Simulation summary

| Crystal | Symmetry | Case | Theory | Result |
|---|---|---|---|---|
| Sc2RuCu2 | I4/mmm | - | r²SCAN | real part of the dielectric constant at a wavelength of 633 nm 3.5; Im(ε) at 633 nm 18 |
| FeCoAlSi | Pmmm | - | r²SCAN | volume 10.7 Å^3/atom |
| 8H-zinc monosulfide | - | Zn$_{\mathrm{S}}$ defect, 2b position, (x, y, z) = (1/3, 2/3, 0.22), growth chemical potentials giving the defect its lowest E$_{form}$ | r²SCAN with HSE06 band edges | formation energy E$_{f}$ of the defect with charge +2 for a Fermi level at the top of the valence band -0.55 eV; formation energy E$_{f}$ of the defect with charge +1 for a Fermi level at the top of the valence band 1.15 eV; formation energy E$_{f}$ of the defect with charge 0 for a Fermi level at the top of the valence band 3.07 eV; formation energy E$_{f}$ of the defect with charge -1 for a Fermi level at the top of the valence band 5.90 eV; formation energy E$_{f}$ of the defect with charge -2 for a Fermi level at the top of the valence band 9.31 eV |
| NiSeO$_{3}$·2H$_{2}$O | P2$_{1}$/c | - | r²SCAN+U | root-mean-square displacement of selenium atoms along a at 298 K 0.081 Å; root-mean-square displacement of selenium atoms along b at 298 K 0.088 Å; u$_{rms}$ of Se along c at 298 K 0.084 Å; root-mean-square displacement of oxygen atoms along a at 298 K 0.103 Å; root-mean-square displacement of oxygen atoms along b at 298 K 0.109 Å; u$_{rms}$ of O along c at 298 K 0.112 Å |
| Ta(110) on N-ended Ti3AlN(001) (antiperovskite structure) | - | - | r²SCAN+rVV10 | work of separation (WoS) 3.72 J m-2; work of adhesion W$_{ad}$ (at most 2γ_metal) 3.72 J m-2; contact angle (CA) 72 °; interfacial distance 2.11 Å |
| intermetallic Ba$_{2}$YBi$_{2}$ | Ibam | - | HSE06 | largest magnitude of the magnetisation integrated over one Y-centred atomic sphere 0.34 μB |
| Sr$_{2}$LiSiO$_{4}$F | P2$_{1}$/m | conduction electrons | r²SCAN+SOC | thermopower at room temperature for a doping level of 1e+18 cm⁻³ -401 μV/K; thermopower at room temperature for a doping level of 1e+19 cm⁻³ -210 μV/K; thermopower at room temperature for a doping level of 1e+20 cm⁻³ -67 μV/K |
| Cu2AlBSe4 | I-4 | - | r²SCAN | stiffness coefficient c$_{11}$ 117 GPa; stiffness coefficient c$_{12}$ 61.9 GPa; stiffness coefficient c$_{13}$ 67.0 GPa; stiffness coefficient c$_{33}$ 121 GPa; stiffness coefficient c$_{44}$ 52.7 GPa; stiffness coefficient c$_{66}$ 52.9 GPa |
| Au4AlSn5 | C2/m | - | r²SCAN | N(E$_{F}$) with SOC 0.36 per eV per atom |
| intermetallic Sr$_{4}$RhAg$_{3}$ | Pmm2 | - | r²SCAN | imaginary part of the dielectric constant due to interband transitions at 3 eV 6.2; imaginary part of the dielectric constant due to interband transitions at 5 eV 2.6 |
| Ba$_{4}$Co$_{6}$F$_{19}$ (barium cobalt fluoride) | C2 | absolute temperature 300 K | r²SCAN+U | 50% thermal conductivity accumulation frequency at 100 nm grain size 47 1/cm; 90% thermal conductivity accumulation frequency at 100 nm grain size 102 1/cm |
| Ba3CaRu2O9 | P63/mmc | - | r²SCAN | site-averaged Ru spin moment (incl. induced contributions) 2.76 μB |